DFT results

Compound, Symmetry, Method, Remark, Result
MgInCl₃, Pm-3m, r²SCAN+rVV10, -, cell volume V (Z = 1) 120.5 Å³
La₃TiAl₂O₉, Cmmm, MACE-MPA-0 (machine-learned potential), -, unit cell volume (Z = 2) 345.4 Å³
ScInSiGeO₇, P1, MACE-MPA-0 (machine-learned potential), -, volume of the unit cell 139.4 Å³; number of atoms in the cell 11
Th2N2ClF, R3m, SevenNet-0 (machine-learned potential), -, "unit cell volume (hexagonal axes, 18 atoms) 345.8 Å³; volume per atom 19.21 Å³"
Pt₄SiGe₃, Pmm2, LDA, -, volume of the conventional unit cell 155.4 Å³; number of formula units Z 1
ZnInNO, Pmc2₁, r²SCAN+D4, -, conventional cell volume (8 atoms) 108.4 Å³
HfVPt₂, Imma, r²SCAN+SOC, -, unit cell volume 262.3 Å³; number of formula units Z 4
Cs₂UO₄, I4/mmm, optB88-vdW, -, unit-cell volume (14 atoms) 289.0 Å³
Ti4PdAu, Cmmm, EAM (force field), doubtful: it relaxed to a cell whose proportions differ from the given one's by over 8%, conventional cell volume (12 atoms) 210.3 Å³
Sn₃Sb₅, P4mm, PBE, -, volume of the unit cell (Z = 1) 243.3 Å³
Ti₃NiRh₂, P4/mmm, PET-OMat-S (machine-learned potential), -, unit cell volume 86.95 Å³; number of formula units Z 1
B₂NAs, Cm, PBE, -, cell volume V (8 atoms) 87.28 Å³; volume per atom 10.91 Å³
Sc₂S, P6₃/mmc, PBEsol, -, unit cell volume 120.7 Å³; number of formula units Z 2; volume per atom 20.12 Å³
MgGaCl₃, R3m, r²SCAN+rVV10, -, "unit cell volume (hexagonal axes, Z = 3) 363.0 Å³; volume per atom 24.20 Å³"
ZrNiCuAl, F-43m, PBEsol, -, volume of the conventional unit cell (Z = 4) 228.3 Å³; volume per atom 14.27 Å³
1T-TiSSe, P3m1, rev-vdW-DF2, -, unit-cell volume (Z = 1) 60.55 Å³
B₂AsSb, R3m, PET-OMAD-S (machine-learned potential), -, "volume of the conventional unit cell (hexagonal axes, Z = 3) 188.5 Å³"
KNaMgZnP2, Pmm2, r2SCAN, -, unit cell volume 132.6 Å³; number of formula units Z 1
Sr₂MgAl₃, Cm, LDA, -, volume of the unit cell (Z = 2) 302.8 Å³
Sc₃AlSi₂, Cmcm, r2SCAN, -, unit cell volume (Z = 4) 457.4 Å³
YMgIr2Ga2, P-3m1, r2SCAN, -, cell volume (Z = 1) 105.6 Å³; volume per atom 17.60 Å³
ZrPtS4, P2/c, r²SCAN+D3(BJ), -, cell volume V (12 atoms) 255.0 Å³; volume per atom 21.25 Å³
Mg2ZnSeTe2, I-4m2, HISS, -, volume of the unit cell 351.7 Å³; number of atoms in the cell 12; volume per atom 29.31 Å³
C15 CaAl₂, Fd-3m, BLYP, -, cell volume (24 atoms) 532.8 Å³; volume per atom 22.20 Å³
IrPt3Sb8, R-3, MACE-MPA-0 (machine-learned potential), -, "cell volume (hexagonal axes, 36 atoms) 834.8 Å³"
La₆AgIn₅, Cmmm, PBEsol, -, unit cell volume (Z = 2) 698.9 Å³
Sc₂Cu₂GeSiSb₂, P-4m2, r²SCAN+SOC, -, cell volume 147.5 Å³; number of formula units Z 1
RbBiIn₂O₆, P6₃/m, r2SCAN, -, cell volume (Z = 2) 378.2 Å³; volume per atom 18.91 Å³
barite-type BaCrO₄, -, RPBE, -, unit cell volume 411.6 Å³; number of formula units Z 4
MnAuSi, Cm, PBE, -, cell volume (36 atoms) 542.5 Å³
isoferroplatinum (FePt₃), -, EAM (force field), -, conventional cell volume 55.68 Å³; number of atoms in the cell 4
Y₂Au₂Te, P-6m2, r2SCAN, -, cell volume V 133.6 Å³; number of atoms in the cell 5